{"formula": "TiSn₃S₄Te₂Se₂", "sg": "C2/m", "xc": "PBEsol", "unit cell volume [Å³]": 609.4, "number of formula units Z": 2}
{"formula": "Cs₇Sn₄I₃", "sg": "P4̄3m", "xc": "r²SCAN+rVV10", "volume of the unit cell (14 atoms) [Å³]": 771.7}
{"formula": "ReCl₃", "sg": "R3̄m", "xc": "r²SCAN0", "cell volume (hexagonal axes, 72 atoms) [Å³]": 1984}
{"formula": "Sc₅GaN₆", "sg": "P2/m", "xc": "PET-OMAD-S (machine-learned potential)", "cell volume V (Z = 1) [Å³]": 130.4}
{"formula": "Zr4Ni3PdBi4", "sg": "Fmm2", "xc": "r²SCAN+D3(BJ)", "unit cell volume [Å³]": 1079, "number of atoms in the cell": 48, "volume per atom [Å³]": 22.48}
{"formula": "NaGaTe₂", "sg": "C2/m", "xc": "PBEsol", "unit cell volume (Z = 2) [Å³]": 215.1}
{"formula": "Ge2TeSe", "sg": "R3m", "xc": "r²SCAN+D4", "unit-cell volume (hexagonal axes) [Å³]": 306.2, "number of formula units Z": 3, "volume per atom [Å³]": 25.52}
{"formula": "Si2Al", "sg": "P4/mmm", "xc": "PBEsol", "unit cell volume [Å³]": 46.06, "number of atoms in the cell": 3, "volume per atom [Å³]": 15.35}